First-principles data

* NiIrMo₂Si₂ (No. 216): DFT (PBEsol) unit cell volume (Z = 16) 1459 Å³
* Nb₂CrTaC₄ (No. 12): MACE-MPA-0 (machine-learned potential) unit cell volume (16 atoms) 171.4 Å³, volume per atom 10.71 Å³
* AlPtO₂ (No. 166): SevenNet-0 (machine-learned potential) unit cell volume (hexagonal axes) 129.5 Å³, number of atoms in the cell 12
* PtRh (No. 166): r2SCAN meta-GGA unit cell volume (hexagonal axes, Z = 3) 87.12 Å³
* YAgSnSe3 (P3m1): r2SCAN+rVV10 unit cell volume (6 atoms) 151.3 Å³
* ZrHfSe₄ (No. 65): DFT (PBEsol) unit cell volume 307.0 Å³, number of formula units Z 2
* AlMg₅Ca₅KSi₁₂O₃₆ (No. 5): r2SCAN meta-GGA unit cell volume 1310 Å³, number of atoms in the cell 120
* MgCa₃O (No. 221): DFT (PBEsol) unit cell volume 118.9 Å³, number of formula units Z 1
* NbAl₂MgO₆ (No. 155): DFT-LDA unit cell volume (hexagonal axes) 272.7 Å³, number of atoms in the cell 30
* TaCu₂RbTe₄ (No. 40): r2SCAN+rVV10 unit cell volume 987.5 Å³, number of formula units Z 4
* Sc3InN4 (Pm-3m): r2SCAN meta-GGA unit cell volume 94.43 Å³, number of formula units Z 1, volume per atom 11.80 Å³
* GeTe (No. 216): DFT (PBE) unit cell volume (8 atoms) 308.4 Å³
* TiLiNO (No. 59): DFT (PBEsol) unit cell volume (Z = 2) 71.68 Å³
* SnAl₃Pd₄ (No. 4): DFT (PBEsol) unit cell volume 244.0 Å³, number of formula units Z 2
* SnSiGeO6 (P1): rigid-ion Morse (force field) unit cell volume (9 atoms) 145.9 Å³, volume per atom 16.21 Å³
* Na₂Si₂O₅ (No. 155): r2SCAN meta-GGA unit cell volume (hexagonal axes, 27 atoms) 383.7 Å³, volume per atom 14.21 Å³
* InVO4 (Cmcm): PET-OMAD-S (machine-learned potential) unit cell volume (24 atoms) 326.8 Å³
* Pt₉Pd₂Sb (No. 123): r2SCAN meta-GGA unit cell volume 187.3 Å³, number of atoms in the cell 12
* cubic MnKF₃: vdW-DF3-opt2 unit cell volume (Z = 1) 73.05 Å³
* Co₆Zr₇ (No. 166): MACE-MPA-0 (machine-learned potential) unit cell volume (hexagonal axes, Z = 3) 644.1 Å³, volume per atom 16.51 Å³
* PbBi₂CdO₆ (No. 146): BLYP unit cell volume (hexagonal axes, Z = 3) 500.8 Å³
* NiPt₂Nb (No. 139): rev-vdW-DF2 unit cell volume 117.4 Å³, number of atoms in the cell 8
* LaPdPtGe2 (P4/nmm): r2SCAN meta-GGA unit cell volume (10 atoms) 194.7 Å³
* Si5Ge3 (P-43m): GFN1-xTB (tight binding) unit cell volume 182.7 Å³, number of formula units Z 1
* SrBa₃Ge₂Se₈ (No. 6): r2SCAN meta-GGA unit cell volume (14 atoms) 433.7 Å³
* Ga₅CoU (No. 123): PET-OMat-S (machine-learned potential) unit cell volume (7 atoms) 121.5 Å³
* InBiBa₂Te₅ (No. 36): r2SCAN+rVV10 unit cell volume 1324 Å³, number of atoms in the cell 36
* Ga₄TeSeS₂ (No. 160): HSE06+D3(BJ) unit cell volume (hexagonal axes) 563.2 Å³, number of formula units Z 3
* AlIn₅As₂Sb₄ (No. 156): r2SCAN meta-GGA unit cell volume (Z = 1) 383.6 Å³
* LuBaHO₂ (No. 74): HSEsol unit cell volume 303.8 Å³, number of formula units Z 4
* V₂Cr₂Cs₂O₉ (No. 1): PBE+U unit cell volume 313.8 Å³, number of formula units Z 1
* hexagonal La₂O₂S: r2SCAN+D4 unit cell volume (Z = 1) 98.22 Å³, volume per atom 19.64 Å³